DFT results

r2SCAN meta-GGA run on triclinic Sc₁₃Al₂ [P1̄] finished: formation energy from the elements = -0.04 eV/atom
r2SCAN meta-GGA run on Sn2SbO6 [P42/mnm] finished: tin 5s density of states at the Fermi energy per eV per tin atom = 0.044, tin 5p density of states at the Fermi energy per eV per tin atom = 0.048, antimony 5s density of states at the Fermi energy per eV per antimony atom = 0.76, antimony 5p density of states at the Fermi energy per eV per antimony atom = 0.013, oxygen 2p density of states at the Fermi energy per eV per oxygen atom = 0.16
r2SCAN meta-GGA run on orthorhombic La₅IrIn₂ [Pbam] finished: lanthanum 5d density of states at the Fermi energy per eV per lanthanum atom = 0.96, lanthanum 4f density of states at the Fermi energy per eV per lanthanum atom = 0.097, iridium 5d density of states at the Fermi energy per eV per iridium atom = 0.17, indium 5s density of states at the Fermi energy per eV per indium atom = 0.014, indium 5p density of states at the Fermi energy per eV per indium atom = 0.66
r2SCAN meta-GGA run on monoclinic CaLaAl₃O₇ [P2₁] (remark: signs depend on the cell's orientation) finished: d22 (SHG) = 0.39 pm/V, d14 (SHG) = -0.32 pm/V, d23 (SHG) = -0.20 pm/V, d16 (SHG) = 0.02 pm/V
r2SCAN meta-GGA run on Sc3AlO [P63/mmc] finished: average Bader volume of Sc = 12.8 Å³, average Bader volume of Al = 35.1 Å³, average Bader volume of O = 11.3 Å³
r2SCAN meta-GGA run on NaC3O3 [Fddd] finished: mean Bader charge on sodium atoms = 0.90 e, mean Bader charge on carbon atoms = 0.90 e, mean Bader charge on oxygen atoms = -1.20 e
HSE06+D3 run on triclinic YVS₄ [P1̄], P = 1 GPa (remark: without LO-TO splitting) finished: highest phonon wavenumber at q = 0 (without LO–TO splitting) = 556 cm^-1
r2SCAN with HSE06 band edges run on cubic TiSiO₄ (titanium orthosilicate) [F4̄3m], Co atom occupying a Ti lattice site, growth conditions giving the lowest defect formation energy finished: midgap formation energy = 1.75 eV
r2SCAN meta-GGA run on hexagonal LaMgIr [P6̄2m] finished: computed band gap including spin-orbit coupling = 0.00 eV
r2SCAN+rVV10 run on K2CaCl4 [Pbam] finished: formation energy from the elements = -2.53 eV/atom
rigid-ion Morse (force field) run on BaAl2ZrO6 [P21/c], +2.4% biaxial strain in the (001) plane finished: mean atomic volume = 13.6 Å^3/atom
r2SCAN+rVV10 run on monoclinic C₁₀H₈N₈Pt [C2/c] finished: C–H nearest-neighbor distance = 1.08 Å, smallest nitrogen–nitrogen separation d_min = 1.15 Å, C–N nearest-neighbor distance = 1.34 Å, Pt–N nearest-neighbor distance = 2.00 Å
r2SCAN+rVV10 run on R-3c IrF3(10-14) on Pnma Sr3SiO(100) finished: interfacial work of separation = 3.43 J/m², shortest interatomic distance across the interface = 2.23 Å
r2SCAN meta-GGA run on trigonal Sr₃Al₂MoO₉ [P3̄m1] finished: phonon free energy F_ph(50 K) = 68 meV per atom, phonon free energy F_ph(100 K) = 66 meV per atom, phonon free energy F_ph(200 K) = 58 meV per atom, phonon free energy F_ph(298 K) = 42 meV per atom, phonon free energy F_ph(600 K) = -42 meV per atom, phonon free energy F_ph(1000 K) = -208 meV per atom
r2SCAN+rVV10 run on triclinic C₂₄H₁₆F₄I₂N₂ [P1̄] finished: Pugh's ratio B/G = 2.26, longitudinal elastic wave velocity (v_l) = 3.53 km s⁻¹, shear sound velocity = 1.86 km s⁻¹, average speed of sound = 2.08 km s⁻¹, Debye temperature = 279 K, κ_ph,min = 0.82 W/mK
r2SCAN+rVV10 with HSE06 band edges run on YFeO₃(100) [Pnma]/Rh₂O₃(001) [Pbcn] heterostructure finished: barrier height for holes going from YFeO₃ to Rh₂O₃ = -0.75 eV, barrier height for electrons going from Rh₂O₃ to YFeO₃ = 0.31 eV